Computed values

Task: estimate the DFT-r2SCAN result for Ag3BrCl2 (space group P-3m1) (remark: without LO-TO splitting).
Answer: top optical phonon 187 cm⁻¹